{"formula": "trigonal praseodymium oxysulfide(01-11) surface", "sg": "P-3m1, trigonal", "xc": "r2SCAN", "remark": "4f levels left out", "surface ionization energy [eV]": 5.19}
{"formula": "BaCoS2", "sg": "P-1", "case": "(001) surface, ending in BaCoS2 over BaCoS2, pattern: 1 of 2 that end so, from the bulk band edges", "xc": "r2SCAN", "surface ionization energy [eV]": 4.06}
{"formula": "orthorhombic MgCd3Te4(100) surface", "sg": "Amm2, orthorhombic", "case": "terminated by MgCdTe2 over Cd2Te2, from the bulk band edges", "xc": "HSE06", "surface ionization energy [eV]": 5.84}
{"formula": "trigonal LaSc(PO4)2(10-12) surface", "sg": "P-3m1, trigonal", "case": "terminated by O over PO3, from the bulk band edges", "xc": "HSE06", "surface ionization energy [eV]": 8.43}
{"formula": "trigonal Ga3As2Sb(10-10) surface", "sg": "P31m, trigonal", "case": "thickness t = 6.2 Å", "xc": "HSE06", "surface ionization energy [eV]": 5.60}
{"formula": "monoclinic Si2SeS3(40-1) surface", "sg": "Cm, monoclinic", "case": "terminated by S over S, from the bulk band edges", "xc": "r²SCAN+rVV10", "surface ionization energy [eV]": 6.33}
{"formula": "CrF2", "sg": "P42/mnm", "case": "(110) surface", "xc": "r2SCAN", "surface ionization energy [eV]": 4.66}
{"formula": "monoclinic Ba3P3N7(010) surface", "sg": "P2/c, monoclinic", "case": "terminated by 2 Ba over N, from the bulk band edges", "xc": "HSE06", "surface ionization energy [eV]": 2.50}
{"formula": "triclinic Ba3Ge2B6O16(001) surface", "sg": "P-1, triclinic", "case": "terminated by O over Ge, O, O and O, from the bulk band edges", "xc": "r2SCAN", "surface ionization energy [eV]": 10.11}
{"formula": "cinnabar-type mercury selenide(11-20) surface", "case": "terminated by Hg over 2 Se and 2 Hg, from the bulk band edges", "lab value": "HgSe (F-43m): surface ionisation energy 5.8 eV (photoelectric threshold)", "xc": "r²SCAN+rVV10", "surface ionization energy [eV]": 5.55}
{"formula": "Ca3InN3", "sg": "P63/m", "case": "(0001) surface, 12.5 Å film", "xc": "HSE06", "surface ionization energy [eV]": 4.44}
{"formula": "monoclinic SrSnS2(100) surface", "sg": "P21/m, monoclinic", "case": "thickness t = 12.6 Å", "xc": "LDA", "surface ionization energy [eV]": 4.65}
{"formula": "cubic potassium hexafluorogermanate(110) surface", "case": "thickness t = 11.6 Å", "xc": "PBEsol", "surface ionization energy [eV]": 8.62}
{"formula": "monoclinic Cd2Ge2AsP3(100) surface", "sg": "C2, monoclinic", "case": "terminated by half a layer of AsP over CdGe, from the bulk band edges", "xc": "HSE06", "surface ionization energy [eV]": 5.54}
{"formula": "monoclinic CaLa2TiO6(111) surface", "sg": "P21/c, monoclinic", "case": "terminated by O over O and 2 O, from the bulk band edges", "xc": "r2SCAN", "surface ionization energy [eV]": 6.00}
{"formula": "MgH2Se2O8", "sg": "P21/c", "case": "(010) surface, ending in half a plane of O over Se, O, half a plane of O, O, H, Mg, H, O, 2 O, O, Se, Se, O, 2 O and O, from the bulk band edges", "xc": "HSE06", "surface ionization energy [eV]": 11.12}
{"formula": "tetragonal In4GeSb2Te(110) surface", "sg": "I-42m, tetragonal", "case": "terminated by half a layer of Sb over In, from the bulk band edges", "xc": "HSE06", "surface ionization energy [eV]": 5.29}
{"formula": "orthorhombic InGaN2(100) surface", "sg": "Pmc21, orthorhombic", "case": "terminated by InN over GaN, from the bulk band edges", "xc": "HSE06", "surface ionization energy [eV]": 5.32}
{"formula": "cubic Cd3ZnS4(110) surface", "sg": "P-43m, cubic", "case": "terminated by S over 2 Cd, from the bulk band edges", "xc": "HSE06", "surface ionization energy [eV]": 6.64}
{"formula": "Ba4P2O", "sg": "I4/mmm", "case": "(101) surface, ending in half a plane of BaO over Ba, from the bulk band edges", "xc": "HSE06", "surface ionization energy [eV]": 2.33}
{"formula": "rhombohedral GaAlAsP(01-18) surface", "sg": "R3m, rhombohedral", "case": "terminated by GaAlAsP over GaAlAsP, from the bulk band edges", "xc": "r2SCAN", "surface ionization energy [eV]": 5.51}
{"formula": "PbGeTeO6", "sg": "P312", "case": "(11-20) surface, 10.2 Å film", "xc": "HISS+SOC", "surface ionization energy [eV]": 8.56}
{"formula": "Ga4TeSeS2", "case": "two-dimensional crystal", "xc": "LDA", "remark": "doubtful", "ionization potential [eV]": 5.73}
{"formula": "scheelite-type lutetium phosphate(001) surface", "case": "thickness t = 8.2 Å", "xc": "HISS", "surface ionization energy [eV]": 9.21}
{"formula": "orthorhombic BaZn2Sb2(010) surface", "sg": "Pnma, orthorhombic", "case": "thickness t = 6.7 Å", "xc": "PBEsol", "surface ionization energy [eV]": 4.00}
{"formula": "orthorhombic Ho3GaS6(110) surface", "sg": "Cmc21, orthorhombic", "case": "terminated by S over Ho, from the bulk band edges", "xc": "r2SCAN", "remark": "4f levels left out", "surface ionization energy [eV]": 5.99}
{"formula": "orthorhombic MnGeO4(010) surface", "sg": "Cmmm, orthorhombic", "xc": "r²SCAN+U", "surface ionization energy [eV]": 7.48}
{"formula": "rhombohedral yttrium scandate(01-12) surface", "sg": "R-3, rhombohedral", "case": "terminated by O over O and Y, from the bulk band edges", "xc": "r2SCAN", "surface ionization energy [eV]": 5.39}
{"formula": "monoclinic CdGeAsP(110) surface", "sg": "Cc, monoclinic", "case": "terminated by half a layer of As over Cd and P, from the bulk band edges", "xc": "r2SCAN", "surface ionization energy [eV]": 4.72}
{"formula": "spinel cadmium indate(100) surface", "xc": "r2SCAN", "surface ionization energy [eV]": 5.87}
{"formula": "LaCoSeO6", "sg": "P312", "case": "(11-20) surface, ending in O over O and O, from the bulk band edges", "xc": "HSE06", "surface ionization energy [eV]": 7.48}
{"formula": "defect chalcopyrite CdAl2Te4(100) surface", "xc": "r2SCAN", "surface ionization energy [eV]": 5.59}